Within r²SCAN+rVV10, rhombohedral ClH2Pu [R-3m] is found to have a splitting between the top valence band and the next same-spin band of 0.21 eV.